Computed values

In0.8125Ga0.1875As0.875Sb0.125/AlxGa1−xSb (x = 0.5) (substrate: GaSb(001)) was studied in HSE06 + SOC, where its conduction band lineup (Al0.5Ga0.5Sb measured from In0.8125Ga0.1875As0.875Sb0.125) equals 1.278 eV, its valence band lineup (In0.8125Ga0.1875As0.875Sb0.125 measured from Al0.5Ga0.5Sb) equals -0.235 eV, its theoretical band gap Eg of In0.8125Ga0.1875As0.875Sb0.125 equals 0.141 eV and its theoretical band gap Eg of Al0.5Ga0.5Sb equals 1.184 eV. Within HSE06 + SOC, In0.875Ga0.125As/AlAs0.3125Sb0.6875 on AlAs0.3125Sb0.6875(001) is found to have a conduction band lineup (AlAs0.3125Sb0.6875 measured from In0.875Ga0.125As) of 1.204 eV, a valence band lineup (In0.875Ga0.125As measured from AlAs0.3125Sb0.6875) of -0.057 eV, a theoretical band gap Eg of In0.875Ga0.125As of 0.348 eV and a theoretical band gap Eg of AlAs0.3125Sb0.6875 of 1.495 eV.